Simulation summary

Compound & Space group & Theory & Remark & Result \\
\hline
TlFe₂S₂ & Cmcm & r2SCAN & the magnetic order is undecided & total spin moment 0.00 μB per formula unit \\
Cs2AlVTe4 & C2 & HSE06 & another spin order may be lower & magnetic moment 2.0 μB per formula unit \\
IrCoPt2O6 & Cmmm & PBE+U & another spin order may be lower & magnetic moment 3.43 μB/formula unit \\
Hg4Ge23 & Pm-3n & r2SCAN+rVV10 & - & net moment per formula unit 0.00 μB \\
Sb₃TeSe₃ & I4̄3m & r2SCAN+rVV10 & - & magnetic moment 0.00 μB per formula unit \\
YRe₂SiC & Cmcm & r2SCAN+rVV10 & - & magnetic moment per formula unit 0.00 μB \\
Ba₆SnNb₄O₁₈ & R3̄m & r2SCAN & - & total spin moment 0.00 μB per formula unit \\
MgV₂Rh₃ & P4/mmm & optB88-vdW & other calculations of this phase find no net moment & total spin moment 0.56 μB/formula unit \\
Ba₁₆Zr₇RuO₃₂ & P4/mmm & r2SCAN0 & the magnetic order is undecided & total spin moment per formula unit 2.00 μB \\
Pt₇Ag₃ & Amm2 & r2SCAN & - & net moment 0.00 μB/formula unit \\
La₃Y₃Ir₂ & P2₁/m & r2SCAN & - & magnetic moment per formula unit 1.07 μB \\
TaNbS₄ & P3̄m1 & r2SCAN & - & magnetic moment 0.00 μB per formula unit \\